At the r2SCAN+U level, rhombohedral LaCoO3 shows a volume of the conventional unit cell (hexagonal axes, Z = 6) of 334.8 Å³ and a volume per atom of 11.16 Å³.

According to hybrid DFT (HSE06), Au3Ag4Cu2Sb3 (P3m1, #156) has a volume of the conventional unit cell (Z = 1) of 231.7 Å³ and a volume per atom of 19.31 Å³.

At the PET-MAD-S 1.6 (machine-learned potential) level, ScZrSi2Sb2 (P4mm, #99) shows a volume of the conventional unit cell (Z = 1) of 123.8 Å³.

According to hybrid DFT (HSE06), Li2CuCl3 (I4/mmm, #139) has a volume of the conventional unit cell of 203.0 Å³ and a number of atoms in the cell of 12.

According to DFT (r2SCAN), Ti4CuAl3 (R3m, #160) has a volume of the conventional unit cell (hexagonal axes) of 384.6 Å³ and a number of atoms in the cell of 24.

At the DFT (PBEsol) level, VHfCN (I-4m2, #119) shows a volume of the conventional unit cell of 166.6 Å³ and a number of atoms in the cell of 16.

According to DFT (LDA), GaBP2 (R3m, #160) has a volume of the conventional unit cell (hexagonal axes, 12 atoms) of 184.0 Å³.

At the DFT (PBEsol) level, NiAs-type MoN (P63/mmc, #194) shows a volume of the conventional unit cell (Z = 2) of 39.19 Å³.

At the rev-vdW-DF2 level, wurtzite CdTe (P63mc) shows a volume of the conventional unit cell (Z = 2) of 141.6 Å³.

At the PET-OMat-S (machine-learned potential) level, Ir2CoCuAl2 (P4mm, #99) shows a volume of the conventional unit cell (Z = 2) of 155.0 Å³.

According to SevenNet-0 (machine-learned potential), P2Pb2O7 (Fd-3m, #227) has a volume of the conventional unit cell of 1024 Å³ and a number of formula units Z of 8.

According to DFT (PBEsol), K2AgFeF6 (Fm-3m) has a volume of the conventional unit cell of 622.8 Å³ and a number of atoms in the cell of 40.

At the DFT (r2SCAN) level, BaGa2 (P4/nmm, #129) shows a volume of the conventional unit cell of 168.7 Å³, a number of formula units Z of 2 and a volume per atom of 28.11 Å³.

At the hybrid DFT (HSE06) level, LiNi2FeO4 (I4/mmm) shows a volume of the conventional unit cell (16 atoms) of 142.6 Å³.

According to PET-OMat-S (machine-learned potential), RuNi2Pt2Pd (I-4m2, #119) has a volume of the conventional unit cell of 329.2 Å³ and a number of atoms in the cell of 24.

According to HSE06+D3, C7H4OClF (P21/c, #14) has a volume of the conventional unit cell of 664.7 Å³ and a number of formula units Z of 4.